Simulation summary

r2SCAN meta-GGA run on Sc4AsS4 in I4/m, No. 87 finished: plasma frequency ωp = 2.89 eV, root-mean-square Fermi velocity = 4.87 ×10⁵ m/s, resistivity–mean free path product (ρλ) = 29.1 ×10⁻¹⁶ Ω m², ωp,min = 2.74 eV, Drude plasma energy (maximum over directions) = 3.19 eV, resistivity × MFP along the best axis = 25.1 ×10⁻¹⁶ Ω m²
r2SCAN meta-GGA run on calcium gold germanide (Ca3Au2Ge) in Cmmm, No. 65 finished: plasma frequency ωp = 4.23 eV, root-mean-square Fermi velocity = 6.25 ×10⁵ m/s, resistivity–mean free path product (ρλ) = 18.6 ×10⁻¹⁶ Ω m², ωp,min = 3.12 eV, Drude plasma energy (maximum over directions) = 4.81 eV, resistivity × MFP along the best axis = 15.2 ×10⁻¹⁶ Ω m²
r2SCAN meta-GGA run on MnNiSb2 in P-3m1 finished: plasma frequency ωp = 4.37 eV, root-mean-square Fermi velocity = 5.02 ×10⁵ m/s, resistivity–mean free path product (ρλ) = 14.1 ×10⁻¹⁶ Ω m², ωp,min = 3.87 eV, Drude plasma energy (maximum over directions) = 4.60 eV, resistivity × MFP along the best axis = 13.0 ×10⁻¹⁶ Ω m²
r2SCAN meta-GGA run on yttrium scandium sulfide (YSc3S4) in Cmmm, No. 65 finished: plasma frequency ωp = 5.93 eV, root-mean-square Fermi velocity = 7.01 ×10⁵ m/s, resistivity–mean free path product (ρλ) = 10.4 ×10⁻¹⁶ Ω m², ωp,min = 5.89 eV, Drude plasma energy (maximum over directions) = 5.97 eV, resistivity × MFP along the best axis = 10.3 ×10⁻¹⁶ Ω m²
r2SCAN meta-GGA run on Ba2Ag2In3 intermetallic in C2/m, No. 12 finished: plasma frequency ωp = 3.80 eV, root-mean-square Fermi velocity = 5.72 ×10⁵ m/s, resistivity–mean free path product (ρλ) = 21.5 ×10⁻¹⁶ Ω m², ωp,min = 3.05 eV, Drude plasma energy (maximum over directions) = 4.19 eV, resistivity × MFP along the best axis = 18.1 ×10⁻¹⁶ Ω m²
r2SCAN meta-GGA run on C14 TmOs2 finished: plasma frequency ωp = 4.03 eV, root-mean-square Fermi velocity = 3.24 ×10⁵ m/s, resistivity–mean free path product (ρλ) = 10.5 ×10⁻¹⁶ Ω m², ωp,min = 3.37 eV, Drude plasma energy (maximum over directions) = 5.09 eV, resistivity × MFP along the best axis = 6.61 ×10⁻¹⁶ Ω m²
r2SCAN meta-GGA run on MoP4 (molybdenum tetraphosphide) in C2/c, No. 15 finished: plasma frequency ωp = 0.95 eV, root-mean-square Fermi velocity = 3.16 ×10⁵ m/s, resistivity–mean free path product (ρλ) = 179 ×10⁻¹⁶ Ω m², ωp,min = 0.84 eV, Drude plasma energy (maximum over directions) = 1.00 eV, resistivity × MFP along the best axis = 163 ×10⁻¹⁶ Ω m²
r²SCAN+rVV10 run on Y6BTe5 in C2/m, No. 12 finished: plasma frequency ωp = 3.23 eV, root-mean-square Fermi velocity = 4.78 ×10⁵ m/s, resistivity–mean free path product (ρλ) = 23.4 ×10⁻¹⁶ Ω m², ωp,min = 3.11 eV, Drude plasma energy (maximum over directions) = 3.36 eV, resistivity × MFP along the best axis = 20.7 ×10⁻¹⁶ Ω m²
r²SCAN+rVV10 run on Ba2RhPtBi4 intermetallic in Amm2, No. 38 finished: plasma frequency ωp = 3.14 eV, root-mean-square Fermi velocity = 5.12 ×10⁵ m/s, resistivity–mean free path product (ρλ) = 28.2 ×10⁻¹⁶ Ω m², ωp,min = 2.04 eV, Drude plasma energy (maximum over directions) = 4.07 eV, resistivity × MFP along the best axis = 19.0 ×10⁻¹⁶ Ω m²
r2SCAN meta-GGA run on PdBi in P21/c finished: plasma frequency ωp = 4.86 eV, root-mean-square Fermi velocity = 6.65 ×10⁵ m/s, resistivity–mean free path product (ρλ) = 14.7 ×10⁻¹⁶ Ω m², ωp,min = 4.76 eV, Drude plasma energy (maximum over directions) = 4.95 eV, resistivity × MFP along the best axis = 14.1 ×10⁻¹⁶ Ω m²
r2SCAN meta-GGA run on YPdGa2Al intermetallic in I-4m2, No. 119 finished: plasma frequency ωp = 4.72 eV, root-mean-square Fermi velocity = 6.30 ×10⁵ m/s, resistivity–mean free path product (ρλ) = 15.0 ×10⁻¹⁶ Ω m², ωp,min = 4.65 eV, Drude plasma energy (maximum over directions) = 4.76 eV, resistivity × MFP along the best axis = 13.4 ×10⁻¹⁶ Ω m²
r²SCAN+rVV10 run on La3BiPO in P2_1/m, No. 11 finished: plasma frequency ωp = 2.09 eV, root-mean-square Fermi velocity = 3.39 ×10⁵ m/s, resistivity–mean free path product (ρλ) = 40.1 ×10⁻¹⁶ Ω m², ωp,min = 1.65 eV, Drude plasma energy (maximum over directions) = 2.33 eV, resistivity × MFP along the best axis = 31.9 ×10⁻¹⁶ Ω m²
r2SCAN meta-GGA run on scandium ruthenium gold carbide (Sc2RuAuC) in P4/mmm, No. 123 finished: plasma frequency ωp = 4.04 eV, root-mean-square Fermi velocity = 4.18 ×10⁵ m/s, resistivity–mean free path product (ρλ) = 14.0 ×10⁻¹⁶ Ω m², ωp,min = 3.58 eV, Drude plasma energy (maximum over directions) = 4.84 eV, resistivity × MFP along the best axis = 9.91 ×10⁻¹⁶ Ω m²
r2SCAN meta-GGA run on Y3InO in P4/nmm finished: plasma frequency ωp = 1.82 eV, root-mean-square Fermi velocity = 3.06 ×10⁵ m/s, resistivity–mean free path product (ρλ) = 49.7 ×10⁻¹⁶ Ω m², ωp,min = 1.66 eV, Drude plasma energy (maximum over directions) = 1.89 eV, resistivity × MFP along the best axis = 45.5 ×10⁻¹⁶ Ω m²
r2SCAN meta-GGA run on zirconium cobalt germanide (ZrCoGe) in Pnma, No. 62 finished: plasma frequency ωp = 2.32 eV, root-mean-square Fermi velocity = 2.18 ×10⁵ m/s, resistivity–mean free path product (ρλ) = 21.7 ×10⁻¹⁶ Ω m², ωp,min = 2.06 eV, Drude plasma energy (maximum over directions) = 2.54 eV, resistivity × MFP along the best axis = 18.9 ×10⁻¹⁶ Ω m²
r2SCAN meta-GGA run on Sr2NiGa7 in P-4m2 finished: plasma frequency ωp = 4.82 eV, root-mean-square Fermi velocity = 7.28 ×10⁵ m/s, resistivity–mean free path product (ρλ) = 16.3 ×10⁻¹⁶ Ω m², ωp,min = 3.29 eV, Drude plasma energy (maximum over directions) = 5.42 eV, resistivity × MFP along the best axis = 13.1 ×10⁻¹⁶ Ω m²
r2SCAN meta-GGA run on lithium praseodymium germanide (Li8Pr7Ge10) in Cmmm, No. 65 finished: plasma frequency ωp = 1.85 eV, root-mean-square Fermi velocity = 4.28 ×10⁵ m/s, resistivity–mean free path product (ρλ) = 65.6 ×10⁻¹⁶ Ω m², ωp,min = 1.11 eV, Drude plasma energy (maximum over directions) = 2.44 eV, resistivity × MFP along the best axis = 40.6 ×10⁻¹⁶ Ω m²
r2SCAN meta-GGA run on barium silver gold silicide (BaAgAu2Si) in P4/mmm, No. 123 finished: plasma frequency ωp = 5.79 eV, root-mean-square Fermi velocity = 10.4 ×10⁵ m/s, resistivity–mean free path product (ρλ) = 16.0 ×10⁻¹⁶ Ω m², ωp,min = 3.48 eV, Drude plasma energy (maximum over directions) = 6.65 eV, resistivity × MFP along the best axis = 12.7 ×10⁻¹⁶ Ω m²
r2SCAN meta-GGA run on SrPd2GaAl intermetallic in P4/nmm, No. 129 finished: plasma frequency ωp = 4.86 eV, root-mean-square Fermi velocity = 5.68 ×10⁵ m/s, resistivity–mean free path product (ρλ) = 12.9 ×10⁻¹⁶ Ω m², ωp,min = 3.99 eV, Drude plasma energy (maximum over directions) = 5.24 eV, resistivity × MFP along the best axis = 10.6 ×10⁻¹⁶ Ω m²
r2SCAN meta-GGA run on dysprosium rhodium silicide (DyRh3Si2) in P6/mmm, No. 191 finished: plasma frequency ωp = 4.96 eV, root-mean-square Fermi velocity = 7.96 ×10⁵ m/s, resistivity–mean free path product (ρλ) = 17.2 ×10⁻¹⁶ Ω m², ωp,min = 2.82 eV, Drude plasma energy (maximum over directions) = 7.60 eV, resistivity × MFP along the best axis = 8.03 ×10⁻¹⁶ Ω m²
r²SCAN+rVV10 run on BiTeSe4 in P2/m, No. 10 finished: plasma frequency ωp = 2.83 eV, root-mean-square Fermi velocity = 4.16 ×10⁵ m/s, resistivity–mean free path product (ρλ) = 26.8 ×10⁻¹⁶ Ω m², ωp,min = 2.65 eV, Drude plasma energy (maximum over directions) = 3.08 eV, resistivity × MFP along the best axis = 22.6 ×10⁻¹⁶ Ω m²
r2SCAN meta-GGA run on NiAs-type cobalt monoantimonide in P6_3/mmc, No. 194 finished: plasma frequency ωp = 3.96 eV, root-mean-square Fermi velocity = 4.52 ×10⁵ m/s, resistivity–mean free path product (ρλ) = 14.6 ×10⁻¹⁶ Ω m², ωp,min = 3.32 eV, Drude plasma energy (maximum over directions) = 4.25 eV, resistivity × MFP along the best axis = 12.7 ×10⁻¹⁶ Ω m²
r2SCAN meta-GGA run on scandium magnesium carbide (Sc6Mg2C) in Fm-3m, No. 225 finished: plasma frequency ωp = 1.53 eV, root-mean-square Fermi velocity = 1.39 ×10⁵ m/s, resistivity–mean free path product (ρλ) = 33.3 ×10⁻¹⁶ Ω m², spin polarization P of the electric current = -16 %
r2SCAN meta-GGA run on Mo2Pd4Pt3 intermetallic in P-1, No. 2 finished: plasma frequency ωp = 3.37 eV, root-mean-square Fermi velocity = 3.08 ×10⁵ m/s, resistivity–mean free path product (ρλ) = 14.7 ×10⁻¹⁶ Ω m², ωp,min = 2.93 eV, Drude plasma energy (maximum over directions) = 3.67 eV, resistivity × MFP along the best axis = 12.7 ×10⁻¹⁶ Ω m²
r2SCAN meta-GGA run on Hf6PdGa2 intermetallic in P-62m, No. 189 finished: plasma frequency ωp = 3.75 eV, root-mean-square Fermi velocity = 3.88 ×10⁵ m/s, resistivity–mean free path product (ρλ) = 15.0 ×10⁻¹⁶ Ω m², ωp,min = 1.77 eV, Drude plasma energy (maximum over directions) = 5.99 eV, resistivity × MFP along the best axis = 6.41 ×10⁻¹⁶ Ω m²
r2SCAN meta-GGA run on BaSr2Zn3 intermetallic in P4/mmm, No. 123 finished: plasma frequency ωp = 4.43 eV, root-mean-square Fermi velocity = 5.98 ×10⁵ m/s, resistivity–mean free path product (ρλ) = 16.0 ×10⁻¹⁶ Ω m², ωp,min = 4.00 eV, Drude plasma energy (maximum over directions) = 4.63 eV, resistivity × MFP along the best axis = 14.3 ×10⁻¹⁶ Ω m²
r2SCAN meta-GGA run on scandium chromium germanide (Sc2Cr3Ge4) in P2_1/c, No. 14 finished: plasma frequency ωp = 1.37 eV, root-mean-square Fermi velocity = 1.53 ×10⁵ m/s, resistivity–mean free path product (ρλ) = 43.7 ×10⁻¹⁶ Ω m², ωp,min = 1.17 eV, Drude plasma energy (maximum over directions) = 1.62 eV, resistivity × MFP along the best axis = 31.8 ×10⁻¹⁶ Ω m²
r2SCAN meta-GGA run on niobium palladium silicide (NbPdSi) in P2_1/m, No. 11 finished: plasma frequency ωp = 2.03 eV, root-mean-square Fermi velocity = 2.20 ×10⁵ m/s, resistivity–mean free path product (ρλ) = 28.4 ×10⁻¹⁶ Ω m², ωp,min = 1.76 eV, Drude plasma energy (maximum over directions) = 2.20 eV, resistivity × MFP along the best axis = 23.3 ×10⁻¹⁶ Ω m²
r2SCAN meta-GGA run on scandium zirconium phosphide (Sc5ZrP6) in C2/m, No. 12 finished: plasma frequency ωp = 3.63 eV, root-mean-square Fermi velocity = 7.37 ×10⁵ m/s, resistivity–mean free path product (ρλ) = 28.1 ×10⁻¹⁶ Ω m², ωp,min = 3.55 eV, Drude plasma energy (maximum over directions) = 3.74 eV, resistivity × MFP along the best axis = 26.2 ×10⁻¹⁶ Ω m²
r²SCAN+rVV10 run on AuNb2Se6 in C2/m finished: plasma frequency ωp = 2.18 eV, root-mean-square Fermi velocity = 3.48 ×10⁵ m/s, resistivity–mean free path product (ρλ) = 41.7 ×10⁻¹⁶ Ω m², ωp,min = 0.70 eV, Drude plasma energy (maximum over directions) = 3.46 eV, resistivity × MFP along the best axis = 18.3 ×10⁻¹⁶ Ω m²
r²SCAN+rVV10 run on Y4GeBiTe2 in P2/m, No. 10 finished: plasma frequency ωp = 3.45 eV, root-mean-square Fermi velocity = 7.11 ×10⁵ m/s, resistivity–mean free path product (ρλ) = 29.6 ×10⁻¹⁶ Ω m², ωp,min = 3.34 eV, Drude plasma energy (maximum over directions) = 3.58 eV, resistivity × MFP along the best axis = 28.5 ×10⁻¹⁶ Ω m²
r2SCAN meta-GGA run on ordered Hf0.5Ti0.5V2 in F-43m, No. 216 finished: plasma frequency ωp = 1.98 eV, root-mean-square Fermi velocity = 1.38 ×10⁵ m/s, resistivity–mean free path product (ρλ) = 19.0 ×10⁻¹⁶ Ω m²